Simulation summary

Crystal  Space group  Case  Functional  Remark  Result
MgHgSe₂  R3m  -  HSE06 with spin–orbit coupling  -  undoped conductivity over relaxation time (a, 600 K) 0.00024 ×10¹⁸ per Ω m s; undoped conductivity over relaxation time (a, 900 K) 0.012 ×10¹⁸ per Ω m s; undoped conductivity over relaxation time (c, 600 K) 0.00014 ×10¹⁸ per Ω m s; undoped conductivity over relaxation time (c, 900 K) 0.0070 ×10¹⁸ per Ω m s
YBiO₃  R3c  interstitial Y  r²SCAN with HSE06 band edges  -  emission width at 300 K (hole capture at charge +2) 0.71 eV
LaYGaAl  F4̄3m  -  DFT-r2SCAN  -  electrons per atom (filled shells, La 5d) 2.5; band centre from the Fermi level (filled shells, La 5d) -2.16 eV; electrons per atom (filled shells, La 4f) 0.2; band centre from the Fermi level (filled shells, La 4f) -1.08 eV; electrons per atom (filled shells, Y 4d) 1.9; band centre from the Fermi level (filled shells, Y 4d) -1.88 eV
Ni₂ZnSi₂  P3̄m1  -  DFT-r2SCAN  -  field gradient Vzz (Ni) 2.30 ×10²¹ V/m²; field gradient's asymmetry (Ni) 0.00; quadrupole coupling size (Ni) 9.01 MHz; highest NQR line (Ni) 4.50 MHz; field gradient Vzz (Zn) 8.80 ×10²¹ V/m²; field gradient's asymmetry (Zn) 0.00
dicobalt nitride  Pnnm  shear strain of +5.4% between the [001] and [100] directions  PET-OMAD-S (machine-learned potential)  -  lowest optical phonon at the zone centre (negative if imaginary) 120.2 cm⁻¹
Cu₃Ga₂Sb₃  P1  -  r²SCAN+rVV10  -  volume 22.2 Å³/atom
YInTeSe  R3m  -  r²SCAN+rVV10  -  energy above hull 79 meV/atom; cohesive energy 4.34 eV/atom; density 5.48 g/cm³; formation energy with spin-orbit coupling -1.288 eV/atom
KCu₄AsS₄  P2₁  S vacancy, position 2a, x/a = 0.34, y/b = 0.44, z/c = 0.95  r²SCAN with HSE06 band edges  further charges may be stable  transition level above valence band (+1/0) 0.86 eV; transition level below conduction band (+1/0) 1.39 eV